GaGeO<sub>3</sub> (P-31m, trigonal) was studied in r2SCAN, from the elastic constants, where its compressional wave speed in the polycrystal equals 6.60 km s⁻¹, its polycrystalline transverse sound velocity equals 3.53 km s⁻¹ and its elastic Debye temperature equals 495 K.